Simulation summary

PET-MAD-S 1.6 (machine-learned potential) predicts that CsKLi₂Se₄Zr (P2, #3) has a volume of the conventional unit cell (Z = 1) of 279.1 Å³.
SevenNet-0 (machine-learned potential) predicts that O₆Sr₂TiZr (Pmm2, #25) has a volume of the conventional unit cell of 138.4 Å³ and a number of formula units Z of 1.
BEEF-vdW gives TaTiCrRu (P4mm) a volume of the conventional unit cell (4 atoms) of 59.64 Å³ and a volume per atom of 14.91 Å³.
r²SCAN0 predicts that AgIn₃K₂Se₆ (C2/c, #15) has a volume of the conventional unit cell of 2919 Å³, a number of formula units Z of 8 and a volume per atom of 30.41 Å³.